Computed values

trirutile CoSb2O6 was studied in r2SCAN+U, where its lowest optical vibration at Γ equals 108 cm⁻¹.